Formula & Space group & Theory & Magnetic moment [μB/atom] \\
\hline
Y$_4$RhGa$_3$ & Pmm2 & DFT-r2SCAN & 0.10 \\